We ran r2SCAN+rVV10 on YCa2AgSe4 [I4/mmm] and found that its volume of the unit cell (Z = 2) is 397.1 Å³.
We ran r2SCAN+rVV10 on Hg5Cd3Se4 [P3m1] and found that its volume of the unit cell (12 atoms) is 324.8 Å³.
When V4Mo3W [Fmmm] is calculated with hybrid DFT (HSE06), the conventional cell volume (32 atoms) is 456.4 Å³.
We ran r2SCAN+rVV10 on TiCu2Tl2S4 [P4_2/mcm] and found that its cell volume (18 atoms) is 388.6 Å³.
When AlTi2Ru6Nb3 [Immm] is calculated with hybrid DFT (HSE06), the volume of the unit cell (24 atoms) is 353.0 Å³ and the volume per atom is 14.71 Å³.
We ran PET-MAD-S 1.6 (machine-learned potential) on ordered CaHg0.5Zn0.5S2 [R3m] and found that its unit-cell volume (hexagonal axes, 24 atoms) is 641.9 Å³.
We ran DFT (r2SCAN) on NiCoSc2 [Amm2] and found that its conventional cell volume (8 atoms) is 132.6 Å³.
We ran DFT (r2SCAN) on ZnPtCoHf [F-43m] and found that its volume of the conventional unit cell is 241.8 Å³, its number of formula units Z is 4 and its volume per atom is 15.11 Å³.
We ran MACE-MPA-0 (machine-learned potential) on Rh4Ni [I4/mmm] and found that its unit cell volume is 136.3 Å³ and its number of formula units Z is 2.
When W2ZnMo3V6 [Immm] is calculated with DFT (r2SCAN), the unit cell volume (24 atoms) is 341.8 Å³.
When Y4PbN3 [P6_3/mmc] is calculated with DFT (r2SCAN), the unit cell volume (16 atoms) is 285.6 Å³.
When RhZnScO4 [Imma] is calculated with hybrid DFT (HSE06), the conventional cell volume is 316.8 Å³, the number of atoms in the cell is 28 and the volume per atom is 11.31 Å³.